DFT results

Compound; Symmetry; Case; Method; Remark; Result
AlPd2Mg2; Immm; -; HSEsol; -; cell volume per atom 17 Å³ per atom
Si4C3Ge; Pmm2; at 6 GPa; DFT-HSE06; doubtful: the cell isn't fully relaxed; density of states within about 0.2 eV of the Fermi energy 0.088 states/eV per atom
Ca7Sr; Fm-3m; -; DFT-r2SCAN; -; "bulk modulus divided by modulus of rigidity 2.13; compressional wave velocity 4.00 km/s; transverse wave speed c_T 2.15 km/s; Debye sound velocity v_D 2.40 km/s; Debye temperature 201 K; minimum lattice contribution to the thermal conductivity 0.37 W/mK"
NaNi2(SeO4)2(OH)·H2O; Cm; -; r²SCAN+U; -; ΔH_f -1.2 eV/atom
SnPd2Pt; P4/mmm; -; DFT-PBEsol; -; density of states within about 0.4 eV of the Fermi energy 0.357 states/eV per atom
ZrCuLiTe3; Pnma; -; B3LYP; -; theoretical band gap 1.1 eV
TiIn2Cl6; C2/m; -; rVV10; doubtful; electron effective mass 1.43 m0
ScPS4; P-1; sheet, 2 layers; HSE06+D3; -; energy of cleavage 0.2 J/m²
Zn0.125Mg0.875S0.6875Te0.3125/ZnS0.3125Te0.6875 on ZnS0.25Te0.75(001); -; -; HSE06+SOC; -; "conduction band offset ΔE_c (positive if lower in the first layer) -0.267 eV; valence band offset ΔE_v (positive if lower in the second layer) -0.754 eV; theoretical bandgap of the first layer 2.758 eV; theoretical bandgap of the second layer 1.738 eV"
Sn2SeS; P2_1/m; at 300 K; r²SCAN+rVV10; -; "third- to second-order force ratio F_3/F_2 in percent at classical thermal displacements 23; four-phonon share of heat-carrying phonon scattering in per cent 13; coherences' conductivity κ_C as a percentage of total lattice thermal conductivity 5"
Mo2EuNaO8; I-4; -; DFT-r2SCAN; -; "mean Na Bader volume 8.1 Å^3; mean Eu Bader volume 14.7 Å^3; mean Mo Bader volume 9.7 Å^3; mean O Bader volume 14.2 Å^3"
SnP2O6; P2_1/c; -; r²SCAN+rVV10; -; "electron effective mass along [101] 1.3 m0; electron m* (∥ b) 1.8 m0; electron effective mass along a direction 16° from [10−1] 2.6 m0"
EuClF; P4/nmm; -; DFT-r2SCAN; -; "2p-projected electron count per F site in the occupied bands 5.5; F 2p-band center vs. VBM (occupied states) -7.50 eV"
half-Heusler GaPtTa; -; Si_Ga; r²SCAN with HSE06 band edges; further charges may be stable; "trap level E_t − E_v (+/0) 1.62 eV; trap depth E_c − E_t (+/0) 0.01 eV"
SrBaNF(11-20); R3m; outermost layer SrBaNF, subsurface SrBaNF, from the bulk band edges; DFT-r2SCAN; -; surface EA -0.1 eV
SbF5; C2/c; -; r²SCAN+rVV10; -; "mean on-site interatomic force constant (IFC) for Sb 777 N/m; mean on-site interatomic force constant (IFC) for F 175 N/m"
BiPt2La5; I4/mcm; -; DFT-r2SCAN; -; N(E_F) including spin-orbit coupling 0.86 per eV per atom
Ba2NbF8; Cm; -; DFT-r2SCAN; -; "second-order elastic constant C44 34.3 GPa; second-order elastic constant C55 35.4 GPa; second-order elastic constant C66 37.1 GPa; second-order elastic constant C15 -9.1 GPa; second-order elastic constant C25 -2.5 GPa; second-order elastic constant C35 -6.9 GPa"
CdTe/MgSTe (Te fraction 0.9375) interface on CdTe(001); -; -; HSE06+SOC; -; "conduction band offset ΔE_c (positive if lower in the first layer) 0.900 eV; valence band offset ΔE_v (positive if lower in the second layer) 0.647 eV; theoretical bandgap of the first layer 1.266 eV; theoretical bandgap of the second layer 2.813 eV"
Ta4GeC2Sb; P-6m2; -; DFT-r2SCAN; -; "reflection dip wavelength λ_dip 490 nm; reflectivity at the dip 46 %"
RhBa2O3F; P4/nmm; -; DFT-r2SCAN; -; ΔH_f -2.5 eV/atom
GaCo4Y(041); Cmmm; -; DFT-r2SCAN; -; specific surface energy 1.9 J/m²
Sr2FeAlO6; P4/mmm; at 300 K; r²SCAN+U; "metallic, and in good metals electrons carry most of the heat; the lattice part leaves out scattering by electrons, so may be too high"; "lattice thermal conductivity (κ_l) along [100] 7.8 W/mK; lattice contribution to the b-axis thermal conductivity 7.8 W/mK; LTC along the c-axis 6.2 W/mK"
Mn3CrNb2; R-3m; -; DFT-r2SCAN; -; "imaginary dielectric function ε_2 (interband only) at 0.5 eV 70; imaginary dielectric function ε_2 (interband only) at 0.75 eV 46; imaginary dielectric function ε_2 (interband only) at 1 eV 37; imaginary dielectric function ε_2 (interband only) at 1.25 eV 39; imaginary dielectric function ε_2 (interband only) at 1.5 eV 36; imaginary dielectric function ε_2 (interband only) at 2 eV 31"
2H-WS2; P6_3/mmc; Ta_W–C_S; DFT-HSE06; -; "pairing energy (C_S (q = 0) + Ta_W (q = -1) ⇌ (C_S–Ta_W) (q = -1), positive if bound) -0.21 eV; pairing energy (C_S (q = -1) + Ta_W (q = -1) ⇌ (C_S–Ta_W) (q = -2), positive if bound) -0.81 eV"
OsCu2Br6; R-3; -; r²SCAN+rVV10; -; N(E_F) including spin-orbit coupling 0.20 per eV per atom
amorphous SrTiO3; -; Sr vacancy; DFT-HSE06; "this method missed its lab check; a learned potential made the glass; only 2 of 6 sites gave a value"; σ of the vertical level E − E_V over sites, q = -2 → -1 0.17 eV
TiHfS4; C2/m; electrons in the conduction band; r²SCAN+SOC; The undoped crystal's own electrons and holes change the coefficient by 10 μV/K or more up to 10¹⁹ per cm³ at 600 K and up to 10²⁰ at 900 K, and the second set's often at heavier doping and lower temperature too. Those values, of which some even have their sign reversed, hang on the gap, and on giving electrons and holes the same relaxation time. r2SCAN usually makes a gap too narrow. HSE06 gives these bands a gap of 1.09 eV; "600 K Seebeck coefficient when doped to 1e+18 carriers per cubic centimeter -219 μV/K; 600 K Seebeck coefficient when doped to 1e+19 carriers per cubic centimeter -482 μV/K; 600 K Seebeck coefficient when doped to 1e+20 carriers per cubic centimeter -305 μV/K; 600 K Seebeck coefficient when doped to 1e+21 carriers per cubic centimeter -139 μV/K"
Rb3PrTb2Te6; C2/m; -; DFT-HSE06; 4f levels left out; "theoretical E_g^dir 2.53 eV; theoretical E_g (with SOC) 1.62 eV; theoretical direct gap E_g,dir with spin-orbit coupling included 2.41 eV"
Sc2Bi2TeSe; P4mm; +1% biaxial strain in the (100) plane; DFT (LDA); -; density of states within about 0.2 eV of the Fermi energy 0.183 states/eV per atom
Zn3SrBa2; P4/mmm; -; DFT-r2SCAN; -; "orbital-resolved DOS at E_F for Ba 5d (eV⁻¹ per Ba atom) 0.90; orbital-resolved DOS at E_F for Sr 4d (eV⁻¹ per Sr atom) 0.77; orbital-resolved DOS at E_F for Zn 3d (eV⁻¹ per Zn atom) 0.005"
SnMgCu2Te4(001); I-4; outermost layer half a layer of CuSn, subsurface 2 Te, from the bulk band edges; DFT-HSE06; -; valence band maximum below the vacuum level 5.4 eV